First-principles data

AuMgSc2 [Fm-3m] by PBEsol -> unit cell volume 319.5 Å³, number of atoms in the cell 16
Hg2S2SeSn2Te [Pmm2] by PBE -> cell volume V (16 atoms) 420.9 Å³
GeNaPd [P4/nmm] by r2SCAN+rVV10 -> unit cell volume 122.2 Å³, number of atoms in the cell 6, volume per atom 20.37 Å³
Cu2SbZr [P63/mmc] by PBEsol -> unit-cell volume (Z = 2) 134.2 Å³
CsPbBr3 [Amm2] by PBEsol -> unit-cell volume (Z = 4) 784.4 Å³
Ba3O9Ti2Zr [Amm2] by MACE-MPA-0+D3(BJ) (machine-learned potential) -> cell volume V 410.6 Å³, number of atoms in the cell 30
HfN2Zn [R-3m] by HSE06 -> unit cell volume (hexagonal axes, 12 atoms) 164.6 Å³
hafnium(IV) selenite (Hf(SeO3)2) [P21/c] by r²SCAN -> unit cell volume (18 atoms) 282.6 Å³, volume per atom 15.70 Å³
indium mononitride (InN) by PBE -> volume of the conventional unit cell (Z = 2) 65.18 Å³, volume per atom 16.29 Å³
HgNpO8Pb2 [Cmmm] by r²SCAN -> unit-cell volume 349.7 Å³, number of atoms in the cell 24
HfKS2 [R-3m] by OFR2 -> volume of the unit cell (hexagonal axes) 256.1 Å³, number of formula units Z 3
AgPd7 [Fm-3m] by LDA -> volume of the conventional unit cell 457.4 Å³, number of formula units Z 4, volume per atom 14.29 Å³
F6FeK [R-3] by r²SCAN -> cell volume (hexagonal axes, Z = 3) 320.9 Å³
Al3NbO20Ta2Ti4 [C2/m] by r²SCAN -> unit-cell volume 1421 Å³, number of atoms in the cell 120
Cl6RbTlZn2 [C2/c] by r2SCAN+rVV10 -> cell volume (Z = 4) 1038 Å³, volume per atom 25.94 Å³
Co2SSe [P-6m2] by PBEsol -> unit-cell volume 51.97 Å³, number of atoms in the cell 4
AsBeNa [P63/mmc] by r²SCAN -> volume of the conventional unit cell (6 atoms) 112.0 Å³
Zn2BeCrN4 [I-4] by r²SCAN -> volume of the conventional unit cell (16 atoms) 161.3 Å³
CuAu-ordered AlGaN2 by PBE+D3 -> unit-cell volume 44.18 Å³, number of formula units Z 1, volume per atom 11.04 Å³
Pt2SiSnTi2 [P-4m2] by LDA -> unit cell volume 105.6 Å³, number of atoms in the cell 6
Ge3NiSrY [Cmmm] by r²SCAN -> volume of the conventional unit cell (24 atoms) 513.1 Å³
SnSSe [P-3m1] by LDA -> unit cell volume (6 atoms) 137.8 Å³
Cu3SSe3V [R3m] by PET-OMAD-S+D3(BJ) (machine-learned potential) -> unit cell volume (hexagonal axes) 458.5 Å³, number of formula units Z 3
luzonite-type Ga3InN4 by PET-OMat-S (machine-learned potential) -> conventional cell volume (8 atoms) 102.2 Å³, volume per atom 12.77 Å³
monocalcium silicate (CaSiO3) [C2/m] by r²SCAN -> conventional cell volume (60 atoms) 727.2 Å³
K2Li2Te4Zr [C2/m] by r²SCAN -> volume of the conventional unit cell 546.7 Å³, number of formula units Z 2
BiSbSe3 [P2/m] by r2SCAN+rVV10 -> unit cell volume (Z = 2) 282.3 Å³, volume per atom 28.23 Å³
Ag5CuSn6 [P-3m1] by r²SCAN -> unit-cell volume (12 atoms) 268.0 Å³, volume per atom 22.33 Å³
hcp Ag [P63/mmc] by SevenNet-0 (machine-learned potential) -> volume of the conventional unit cell 36.19 Å³, number of atoms in the cell 2, volume per atom 18.09 Å³
LiGeBiS3 [P3m1] by PBEsol -> unit cell volume 122.6 Å³, number of atoms in the cell 6
AgAuInPd [I-4m2] by HSE06 -> unit-cell volume 140.1 Å³, number of formula units Z 2, volume per atom 17.51 Å³
BrClCo2Te2 [Pmm2] by LDA -> unit cell volume 123.9 Å³, number of formula units Z 1, volume per atom 20.65 Å³